Compound	Symmetry	Method	Result
Lu3Pd5	Cmcm	r²SCAN	unit cell volume (Z = 4) 592.6 Å³
TaRh2	C2/m	vdW-DF2	cell volume V 99.56 Å³; number of formula units Z 2